SrInGe [P63/mmc] | r²SCAN | plasma frequency 2.13 eV | rms Fermi velocity 4.28 ×10⁵ m/s | resistivity times mean free path 51.6 ×10⁻¹⁶ Ω m² | lowest plasma frequency 1.73 eV | highest plasma frequency 2.77 eV | resistivity times mean free path along best axis 31.8 ×10⁻¹⁶ Ω m²
CaLaPd2Zn2 [P-3m1] | r²SCAN | plasma frequency 4.31 eV | rms Fermi velocity 4.46 ×10⁵ m/s | resistivity times mean free path 13.7 ×10⁻¹⁶ Ω m² | lowest plasma frequency 3.19 eV | highest plasma frequency 4.77 eV | resistivity times mean free path along best axis 11.6 ×10⁻¹⁶ Ω m²
Y2Ru3Ir [R-3m, No. 166] | r²SCAN | plasma frequency 3.19 eV | rms Fermi velocity 2.99 ×10⁵ m/s | resistivity times mean free path 17.6 ×10⁻¹⁶ Ω m² | lowest plasma frequency 2.65 eV | highest plasma frequency 3.42 eV | resistivity times mean free path along best axis 15.4 ×10⁻¹⁶ Ω m²
BaYPt2Zn2 [P-3m1, No. 164] | r²SCAN | plasma frequency 4.41 eV | rms Fermi velocity 5.13 ×10⁵ m/s | resistivity times mean free path 14.9 ×10⁻¹⁶ Ω m² | lowest plasma frequency 2.46 eV | highest plasma frequency 5.11 eV | resistivity times mean free path along best axis 11.8 ×10⁻¹⁶ Ω m²
La2AuSn3 [Fmmm, No. 69] | r²SCAN | plasma frequency 2.64 eV | rms Fermi velocity 4.28 ×10⁵ m/s | resistivity times mean free path 33.4 ×10⁻¹⁶ Ω m² | lowest plasma frequency 2.24 eV | highest plasma frequency 3.00 eV | resistivity times mean free path along best axis 28.1 ×10⁻¹⁶ Ω m²
BaPF [Cmcm, No. 63] | r²SCAN | plasma frequency 3.27 eV | rms Fermi velocity 6.76 ×10⁵ m/s | resistivity times mean free path 38.1 ×10⁻¹⁶ Ω m² | lowest plasma frequency 0.09 eV | highest plasma frequency 5.35 eV | resistivity times mean free path along best axis 16.7 ×10⁻¹⁶ Ω m²
YMg3Cu [Cmmm, No. 65] | r²SCAN | plasma frequency 3.76 eV | rms Fermi velocity 4.75 ×10⁵ m/s | resistivity times mean free path 18.2 ×10⁻¹⁶ Ω m² | lowest plasma frequency 2.79 eV | highest plasma frequency 4.97 eV | resistivity times mean free path along best axis 11.6 ×10⁻¹⁶ Ω m²
Ti9Fe2Ru18B8 [P4/mbm, No. 127] | r²SCAN | plasma frequency 1.35 eV | rms Fermi velocity 1.81 ×10⁵ m/s | resistivity times mean free path 51.8 ×10⁻¹⁶ Ω m² | lowest plasma frequency 0.90 eV | highest plasma frequency 1.96 eV | resistivity times mean free path along best axis 25.0 ×10⁻¹⁶ Ω m²
CaRh3GaGe [P-6m2] | r²SCAN | plasma frequency 5.56 eV | rms Fermi velocity 6.83 ×10⁵ m/s | resistivity times mean free path 11.9 ×10⁻¹⁶ Ω m² | lowest plasma frequency 3.03 eV | highest plasma frequency 8.62 eV | resistivity times mean free path along best axis 5.30 ×10⁻¹⁶ Ω m²
ScPd6Ga [Cmmm] | r²SCAN | plasma frequency 3.72 eV | rms Fermi velocity 4.27 ×10⁵ m/s | resistivity times mean free path 18.0 ×10⁻¹⁶ Ω m² | lowest plasma frequency 3.25 eV | highest plasma frequency 3.99 eV | resistivity times mean free path along best axis 15.0 ×10⁻¹⁶ Ω m²
VCoNiZn [F-43m, No. 216] | r²SCAN | plasma frequency 2.57 eV | rms Fermi velocity 3.37 ×10⁵ m/s | resistivity times mean free path 25.6 ×10⁻¹⁶ Ω m² | spin polarisation of current 100 %
SrCaLa2Pt [P4/mmm, No. 123] | r²SCAN | plasma frequency 2.91 eV | rms Fermi velocity 3.57 ×10⁵ m/s | resistivity times mean free path 22.2 ×10⁻¹⁶ Ω m² | lowest plasma frequency 2.52 eV | highest plasma frequency 3.09 eV | resistivity times mean free path along best axis 20.8 ×10⁻¹⁶ Ω m²